DFT results

NbRu2CoAl2 (space group Pmma) by AM05 -> total magnetic moment 0.00 μB/formula unit
NiAl₃Ge₃ (space group P3m1) by r2SCAN -> total magnetic moment 0.00 μB/formula unit
Li₃CoMnO₆ (space group C2) by r²SCAN+U -> total magnetic moment 1.00 μB/formula unit
MnAl₂ (space group P4/mmm) by r²SCAN-L (remark: other calculations of this phase find no net moment) -> total magnetic moment 1.46 μB/formula unit
Th3Ni3Bi4 (space group I-43d) by r2SCAN -> total magnetic moment 0.00 μB/formula unit
UOs₂ (space group Fd3̄m) by r2SCAN -> total magnetic moment 2.02 μB/formula unit
Sc₄S₅ (space group I4/m) by r2SCAN -> total magnetic moment 0.00 μB/formula unit
AlO(OH) (space group R3m) by r²SCAN+D4 -> total magnetic moment 0.00 μB/formula unit
PdSe₂ (space group C2/c) by r²SCAN+rVV10 -> total magnetic moment 0.00 μB/formula unit
Y₄CrCo₂Ga₁₆ (space group P4/mmm) by PBE (remark: another spin order may be lower) -> total magnetic moment 1.40 μB/formula unit
Si₂N₂H₃Cl₁₃ (space group P1) by r²SCAN+rVV10 -> total magnetic moment 0.00 μB/formula unit
Sr₁₅Cu₈CdO₂₄ (space group C2) by HSE06 (remark: the magnetic order is undecided) -> total magnetic moment 0.00 μB/formula unit
Mn5Fe3 (space group Cmmm) by r2SCAN -> total magnetic moment 8.84 μB/formula unit
Cs4CrS4 (space group I-42m) by HSE06 (remark: another spin order may be lower) -> total magnetic moment 2.00 μB/formula unit
Y₅Zn₂Ga (space group I4/mcm) by r2SCAN -> total magnetic moment 0.38 μB/formula unit
C4H12Cl2CoN20 (space group P4nc) by r2SCAN (remark: other calculations of this phase find no net moment) -> total magnetic moment 1.00 μB/formula unit